Simulation summary

CsBiF4 (R-3m), temperature: 300 by PET-OMAD, anharmonic (SCPH) (on a structure that the potential relaxed and DFT didn't) => minimum static SCPH frequency in the supercell at 300 K with a machine-learning interatomic potential 10 cm⁻¹, SCPH static frequency of the lowest cell-doubling phonon at 300 K with an MLIP 14 cm⁻¹, lowest static optical phonon frequency at Γ, if that mode is polar (SCPH, ML potential, 300 K) 13 cm⁻¹, SCPH anharmonicity score at 300 K computed with a machine-learned interatomic potential 0.43, SCPH phonon free energy at 300 K using a machine learning interatomic potential -32.6 meV/atom, SCPH stabilisation temperature with a machine-learned force field 0.0 K